formula & space group & theory & result \\
\hline
Pd$_{6}$Cu$_{5}$Ga & Cmmm & r2SCAN & average net Bader charge per Pd atom -0.31 e; average net Bader charge per Cu atom 0.24 e; average net Bader charge per Ga atom 0.70 e \\
C$_{6}$H$_{5}$HgN$_{5}$S$_{2}$ & C2/c & r2SCAN+rVV10 & average net Bader charge per Hg atom 0.82 e; average net Bader charge per C atom 0.66 e; average net Bader charge per N atom -1.32 e; average net Bader charge per H atom 0.25 e; average net Bader charge per S atom 0.28 e \\
Sr$_{6}$P$_{2}$NS & P2$_{1}$/c & r2SCAN+rVV10 & average net Bader charge per Sr atom 1.34 e; average net Bader charge per P atom -2.17 e; average net Bader charge per N atom -2.04 e; average net Bader charge per S atom -1.64 e \\
Ag2AuTe2 (silver gold telluride) & C2/m, no. 12 & r2SCAN+rVV10 & average net Bader charge per Ag atom 0.15 e; average net Bader charge per Au atom -0.20 e; average net Bader charge per Te atom -0.05 e \\
Rb$_{2}$SnBi & Pbcm & r2SCAN+rVV10 & average net Bader charge per Rb atom 0.71 e; average net Bader charge per Sn atom -0.34 e; average net Bader charge per Bi atom -1.08 e \\
Y$_{2}$Ru & P-62m & r2SCAN & average net Bader charge per Y atom 1.35 e; average net Bader charge per Ru atom -2.70 e \\
Sc$_{4}$Ag$_{2}$InGa & R-3m & r2SCAN & average net Bader charge per Sc atom 1.49 e; average net Bader charge per Ag atom -1.39 e; average net Bader charge per In atom -1.39 e; average net Bader charge per Ga atom -1.77 e \\
Na$_{6}$PtGe$_{2}$ & R-3m & r2SCAN & average net Bader charge per Na atom 0.76 e; average net Bader charge per Pt atom -1.53 e; average net Bader charge per Ge atom -1.50 e \\
Li$_{3}$Mg$_{2}$PuO$_{6}$ & C2/m & r2SCAN+U & average net Bader charge per Li atom 0.90 e; average net Bader charge per Mg atom 1.74 e; average net Bader charge per Pu atom 2.49 e; average net Bader charge per O atom -1.45 e \\
Fe$_{3}$Zn$_{2}$ & P-1 & r2SCAN & average net Bader charge per Fe atom 0.05 e; average net Bader charge per Zn atom -0.07 e \\
C3H9AlCl2OSi & P21/c, no. 14 & r2SCAN+rVV10 & average net Bader charge per Al atom 2.51 e; average net Bader charge per H atom 0.04 e; average net Bader charge per Si atom 3.02 e; average net Bader charge per C atom -0.84 e; average net Bader charge per O atom -1.73 e; average net Bader charge per Cl atom -0.82 e \\
C$_{13}$H$_{16}$FN$_{5}$O$_{2}$S$_{2}$ & P-1 & r2SCAN+rVV10 & average net Bader charge per C atom 0.24 e; average net Bader charge per H atom 0.11 e; average net Bader charge per O atom -1.39 e; average net Bader charge per N atom -1.03 e; average net Bader charge per S atom 1.84 e; average net Bader charge per F atom -0.69 e \\
NbPd$_{9}$Bi$_{2}$ & P4/mmm & r2SCAN & average net Bader charge per Nb atom 1.56 e; average net Bader charge per Pd atom -0.30 e; average net Bader charge per Bi atom 0.56 e \\
Cu$_{2}$NiIrO$_{6}$ & P1 & r2SCAN+U & average net Bader charge per Cu atom 1.26 e; average net Bader charge per Ni atom 1.40 e; average net Bader charge per Ir atom 2.19 e; average net Bader charge per O atom -1.02 e \\
Ti2IrAu2 & Cmmm & r2SCAN & average net Bader charge per Ti atom 1.44 e; average net Bader charge per Ir atom -1.63 e; average net Bader charge per Au atom -0.63 e \\
NaBi3O2(PO4)2 & P1 & r2SCAN & average net Bader charge per Na atom 0.89 e; average net Bader charge per Bi atom 2.05 e; average net Bader charge per P atom 3.86 e; average net Bader charge per O atom -1.48 e \\
BaRhZn$_{2}$Ga & P4/mmm & r2SCAN & average net Bader charge per Ba atom 1.23 e; average net Bader charge per Rh atom -1.15 e; average net Bader charge per Zn atom -0.03 e; average net Bader charge per Ga atom -0.02 e \\
NiRhZn$_{2}$ & P4/mmm & r2SCAN & average net Bader charge per Ni atom -0.13 e; average net Bader charge per Rh atom -0.59 e; average net Bader charge per Zn atom 0.36 e \\
CoPtCrO$_{6}$ & C2/c & r2SCAN+U & average net Bader charge per Co atom 1.72 e; average net Bader charge per Pt atom 1.79 e; average net Bader charge per Cr atom 2.05 e; average net Bader charge per O atom -0.93 e \\
Sr$_{2}$IrPtZn$_{6}$ & Fm-3m & r2SCAN & average net Bader charge per Sr atom 1.45 e; average net Bader charge per Ir atom -1.48 e; average net Bader charge per Pt atom -1.51 e; average net Bader charge per Zn atom 0.02 e \\
Ca$_{2}$Ti$_{6}$O$_{11}$N$_{2}$ & Cm & r2SCAN & average net Bader charge per Ca atom 1.65 e; average net Bader charge per Ti atom 2.25 e; average net Bader charge per O atom -1.25 e; average net Bader charge per N atom -1.53 e \\
MnPd$_{6}$Sb & P4/mmm & r2SCAN & average net Bader charge per Mn atom 0.96 e; average net Bader charge per Pd atom -0.28 e; average net Bader charge per Sb atom 0.72 e \\
Sn$_{3}$Te$_{2}$S & C2/c & r2SCAN+rVV10 & average net Bader charge per Sn atom 0.80 e; average net Bader charge per Te atom -0.69 e; average net Bader charge per S atom -1.02 e \\
C9H11ClCuN6 & Pmn21 & r2SCAN+rVV10 & average net Bader charge per Cu atom 1.13 e; average net Bader charge per C atom 0.61 e; average net Bader charge per N atom -1.32 e; average net Bader charge per H atom 0.18 e; average net Bader charge per Cl atom -0.76 e \\
Pb4LaSb3O13 & R3m & r2SCAN & average net Bader charge per Pb atom 1.38 e; average net Bader charge per La atom 2.20 e; average net Bader charge per Sb atom 3.09 e; average net Bader charge per O atom -1.31 e \\
YPd3Ag2 & Cmmm & r2SCAN & average net Bader charge per Y atom 1.74 e; average net Bader charge per Pd atom -0.51 e; average net Bader charge per Ag atom -0.10 e \\
CsP3O8 & P-3 & r2SCAN & average net Bader charge per Cs atom 0.92 e; average net Bader charge per P atom 3.89 e; average net Bader charge per O atom -1.57 e \\
TlCu$_{2}$ZrF$_{8}$ & C2/m & r2SCAN+U & average net Bader charge per Tl atom 0.91 e; average net Bader charge per Cu atom 1.13 e; average net Bader charge per Zr atom 2.88 e; average net Bader charge per F atom -0.76 e \\
Sr$_{2}$AsN$_{2}$ & C2/m & r2SCAN & average net Bader charge per Sr atom 1.46 e; average net Bader charge per As atom -1.90 e; average net Bader charge per N atom -0.52 e \\
HfNbMnFe & F-43m & r2SCAN & average net Bader charge per Hf atom 1.29 e; average net Bader charge per Nb atom 0.69 e; average net Bader charge per Mn atom -0.89 e; average net Bader charge per Fe atom -1.09 e \\
Y4Pd3Ge & Pmm2 & r2SCAN & average net Bader charge per Y atom 1.66 e; average net Bader charge per Pd atom -1.66 e; average net Bader charge per Ge atom -1.66 e \\
Rb$_{10}$Te$_{4}$Se & I4/m & r2SCAN+rVV10 & average net Bader charge per Rb atom 0.76 e; average net Bader charge per Te atom -1.51 e; average net Bader charge per Se atom -1.54 e \\